DFT results

- CaSr2Se3 (P-3m1): r2SCAN+rVV10 electron mass (in the ab plane) 0.40 m_e, electron mass (along c) 0.39 m_e
- SiSe (Cmc2_1): r2SCAN+rVV10 electron mass (along c) 0.20 m_e, electron mass (along a) 0.59 m_e, electron mass (along b) 2.0 m_e
- Co2MnV3(PO4)6 (P1): r2SCAN+U electron mass (at 9° from c) 8.2 m_e, electron mass (at 14° from the normal to the bc plane) 23 m_e, electron mass (at 23° from [1−10]) 43 m_e
- FeMnCoO4 (P4_122): r2SCAN+U electron mass (in the ab plane) 1.1 m_e, electron mass (along c) 3.6 m_e
- CrAl2Li3O6 (C2/m): r2SCAN+U electron mass (along b) 11 m_e, electron mass (at 6° from [10−1]) 19 m_e, electron mass (at 4° from [101]) 25 m_e
- CdTlRbCl6 (P312): r2SCAN+rVV10 electron mass (in the ab plane) 1.2 m_e, electron mass (along c) 1.1 m_e
- C8H14ClN3O4S (P2_1): r2SCAN+rVV10 electron mass (along a) 26 m_e
- Ta2Nd2O7Cl2 (C2/m): DFT-r2SCAN electron mass (along b) 1.3 m_e, electron mass (at 4° from c) 7.6 m_e, electron mass (at 4° from the normal to the bc plane) 24 m_e
- Na2HoWO8P (Ibca): DFT-r2SCAN electron mass (along a) 1.9 m_e, electron mass (along b) 5.7 m_e, electron mass (along c) 12 m_e
- Sr2GeP2 (P2_1/c): r2SCAN+rVV10 electron mass (at 4° from c) 0.29 m_e, electron mass (along b) 0.62 m_e, electron mass (at 4° from the normal to the bc plane) 4.0 m_e
- Ag3In2GaSe6 (C2): r2SCAN+rVV10 electron mass (along b) 0.078 m_e, electron mass (across that direction) 0.092 m_e
- ScNiRbF6 (Imma): r2SCAN+U electron mass (along c) 2.6 m_e, electron mass (along b) 3.5 m_e, electron mass (along a) 5.3 m_e
- PdK2Br4F2 (C2/m): r2SCAN+rVV10 electron mass (along b) 0.45 m_e, electron mass (along c) 0.54 m_e, electron mass (normal to the bc plane) 14 m_e
- EuSr2I6 (C2/m): r2SCAN+rVV10 electron mass (along b) 0.40 m_e, electron mass (at 3° from the normal to the ab plane) 0.68 m_e, electron mass (at 3° from a) 1.3 m_e
- NbIrSr2O6 (C2/m): DFT-r2SCAN electron mass (normal to the bc plane) 0.32 m_e, electron mass (along c) 0.79 m_e, electron mass (along b) 0.81 m_e
- C5H9Cl2N3 (P2_1/c): r2SCAN+rVV10 electron mass (at 2° from c) 3.7 m_e, electron mass (along b) 5.7 m_e
- BiAg3O3 (I4_1): DFT-r2SCAN electron mass (in the ab plane) 2.3 m_e, electron mass (along c) 1.0 m_e
- BaCu(CO3)F2 (Pbcm): DFT-r2SCAN electron mass (along b) 3.7 m_e, electron mass (along c) 22 m_e
- RbCrVI6 (P312): r2SCAN+U+rVV10 electron mass (in the ab plane) 8.3 m_e, electron mass (along c) 5.2 m_e
- VZnO3F (P2_1/m): DFT-r2SCAN electron mass (along b) 3.3 m_e, electron mass (at 2° from [10−1]) 5.1 m_e, electron mass (along [101]) 18 m_e
- InCu2BSe4 (I-4): DFT-r2SCAN electron mass (in the ab plane) 0.12 m_e, electron mass (along c) 0.15 m_e
- NaLiLa2S4 (Imma): DFT-r2SCAN electron mass (along b) 0.63 m_e, electron mass (along a) 0.64 m_e, electron mass (along c) 0.66 m_e
- MnOF (P4_12_12): r2SCAN+U electron mass (in the ab plane) 1.4 m_e, electron mass (along c) 1.4 m_e